{"formula": "Ca1 Ge1 Ni1", "sg": "P4/nmm", "xc": "r2SCAN", "net spin moment [μB/atom]": 0.00}